First-principles data

We ran r2SCAN+rVV10 on Nb2CSe2 (space group P-3m1) and found that its modulus of rigidity (G) is 50.1 GPa, its Young's modulus (Y) is 122 GPa, its Poisson ratio (ν) is 0.22, its density ρ is 6.80 g/cm³ and its B is 57.3 GPa.
We ran r²SCAN on V2FeRh3 (space group Cmmm) and found that its modulus of rigidity (G) is 112 GPa, its Young's modulus (Y) is 287 GPa, its Poisson ratio (ν) is 0.28, its density ρ is 9.67 g/cm³, its B is 218 GPa and its A^U is 0.75.
When Ti2NbSi6 (space group C222) is calculated with r²SCAN, the modulus of rigidity (G) is 141 GPa, the Young's modulus (Y) is 328 GPa, the Poisson ratio (ν) is 0.16, the density ρ is 4.65 g/cm³, the B is 162 GPa and the A^U is 0.15.
We ran r2SCAN+rVV10 on Hf2CBi2 (space group R-3m) and found that its modulus of rigidity (G) is 25.5 GPa, its Young's modulus (Y) is 67.3 GPa, its Poisson ratio (ν) is 0.32, its density ρ is 11.9 g/cm³, its B is 50.5 GPa and its A^U is 13.